In2GaP3 (P3m1), -2.25% biaxial strain in the (0001) plane, other dimensions held by DD-RSH-CAM → theoretical band gap 1.51 eV
Cs$_2$H$_2$SSe (Pm, monoclinic) by SevenNet-l3i5 (machine-learned potential) (remark: doubtful: it relaxed to a cell whose proportions differ from the given one's by over 8%) → formation energy -0.75 eV per atom